Within r2SCAN, LiRaLaTeO6 in F-43m is found to have a theoretical band gap of 3.74 eV.
Within HSE06, Tl2ReCl4F2 in C2/m is found to have a theoretical band gap of 2.70 eV.
Within HSE06, monoclinic In3Sc6PN2 in C2/m is found to have a theoretical band gap of 0.00 eV.
Within r2SCAN, monoclinic Pd2MgBa2 in C2/m is found to have a theoretical band gap of 0.00 eV.